Within PBEsol, Rh3Al2In in P4/mmm is found to have a lowest optical phonon at the zone centre (negative if imaginary) of 95.42 cm⁻¹, a resistivity from phonons at 300 K (in the basal plane) of 6.231 μΩ cm, a resistivity from phonons at 300 K (along c) of 5.989 μΩ cm, an electron-phonon coupling constant λ of 0.175 and an electrons' mean free path at 300 K of 34.93 nm.
Within PBEsol, In₃BN₂P₂ in P-4m2, #115 (+1.5% (001) biaxial strain) is found to have a volume of 16.8 Å³ per atom.
Ni₁₂CrGe₃ in P4/mmm, #123 was studied in r2SCAN, where its states at the Fermi level per eV per atom of its element (Cr 3d) equals 0.94, its states at the Fermi level per eV per atom of its element (Ni 3d) equals 0.66, its states at the Fermi level per eV per atom of its element (Ge 4s) equals 0.018 and its states at the Fermi level per eV per atom of its element (Ge 4p) equals 0.099.
Within HSE06, Ni₄Zr₃As₄ in I-42m, #121 is found to have a calculated least direct gap of 1.23 eV and a calculated band gap with spin-orbit coupling of 0.83 eV.
Pd2In3 in P-3m1 was studied in r2SCAN, where its unscreened plasma energy of free electrons equals 5.81 eV, its least unscreened plasma energy over polarisations equals 4.90 eV, its lowest plasmon equals 12.09 eV, its plasmonic quality −ε1/ε2 at 633 nm equals 0.16, its sunlight absorbed by an opaque piece equals 39 % and its daylight through a 10 nm film equals 23 %.
Ba₄AsPBr₂ in P2/m, #10 was studied in r2SCAN+rVV10 shifted to the HSE06 gap, where its calculated onset above band gap equals 0.05 eV, its onset of direct absorption at 10 per μm equals 2.49 eV, its direct absorption at 589 nm equals 6.5 per μm and its efficiency of an ideal solar cell 0.5 μm thick by direct absorption equals 26.1 %.
SnGaAu₂Ca in P4/nmm, #129 was studied in r2SCAN, where its absorption of a small sphere in water (400 to 700 nm) equals 21 μm²/μm³ and its absorption of a small sphere in water (700 to 1350 nm) equals 4.1 μm²/μm³.
Pd₅ScGe₂ in Immm, #71 was studied in PET-MAD-S 1.6 (machine-learned potential), where its volume equals 16.6 Å³ per atom.
Holes in BiCaO₃ in R3, #146 was studied in HSE06 + spin-orbit coupling (remark: The holes are so heavy that they may hop rather than move in bands, which the calculation assumes), where its highest power factor over relaxation time (300 K) equals 11 ×10¹⁰ W/(m K² s), its highest power factor over relaxation time (600 K) equals 12 ×10¹⁰ W/(m K² s) and its highest power factor over relaxation time (900 K) equals 11 ×10¹⁰ W/(m K² s).
Holes in SbAs₃Se₆ in P2₁/m, #11 was studied in r2SCAN + spin-orbit coupling (remark: The undoped crystal's own electrons and holes change the coefficient by 10 μV/K or more up to 10¹⁸ per cm³ at 600 K and up to 10¹⁹ at 900 K, and the second set's often at heavier doping and lower temperature too. Those values, of which some even have their sign reversed, hang on the gap, and on giving electrons and holes the same relaxation time. r2SCAN usually makes a gap too narrow. HSE06 gives these bands a gap of 0.91 eV), where its Seebeck coefficient at 600 K (doping 1e+18 per cm³) equals 497 μV/K, its Seebeck coefficient at 600 K (doping 1e+19 per cm³) equals 425 μV/K, its Seebeck coefficient at 600 K (doping 1e+20 per cm³) equals 232 μV/K and its Seebeck coefficient at 600 K (doping 1e+21 per cm³) equals 67 μV/K.
zircon lutetium orthovanadate was studied in HSEsol, where its formation energy equals -3.17 eV per atom.
FeLu₂B₆ in Pbam, #55 was studied in r2SCAN, where its permittivity at 633 nm (ε1) equals 8.5 and its permittivity at 633 nm (ε2) equals 20.